[r²SCAN] Nb₄CaO₁₁ (P6₃22), calculated at 300 K: median phonon MFP for thermal transport = 4.6 nm, thermal-conductivity-weighted median phonon group velocity = 3.3 km/s, median lifetime of heat-carrying phonons = 1.6 ps
[r²SCAN] CuDyS₂ (Pnma), calculated at 300 K: median phonon MFP for thermal transport = 31 nm, thermal-conductivity-weighted median phonon group velocity = 2.1 km/s, median lifetime of heat-carrying phonons = 13 ps
[r²SCAN] GaScZnO₄ (R3m), calculated at 300 K: median phonon MFP for thermal transport = 76 nm, thermal-conductivity-weighted median phonon group velocity = 3.4 km/s, median lifetime of heat-carrying phonons = 20 ps
[r2SCAN+rVV10] GeP (R-3m), calculated at 600 K: median phonon MFP for thermal transport = 69 nm, thermal-conductivity-weighted median phonon group velocity = 2.8 km/s, median lifetime of heat-carrying phonons = 23 ps